crystal; space group; functional; result
BaSr2Br5Cl; Pm; HSE06; "unit cell volume 277.0 Å³; number of atoms in the cell 9; volume per atom 30.78 Å³"
Fe2Ni; #227; PET-OMat-S (machine-learned potential); "volume of the unit cell 278.8 Å³; number of atoms in the cell 24"